AlBNAs in Pmm2, orthorhombic / PET-MAD-S 1.6 (machine-learned potential) / formation enthalpy: -0.22 eV atom⁻¹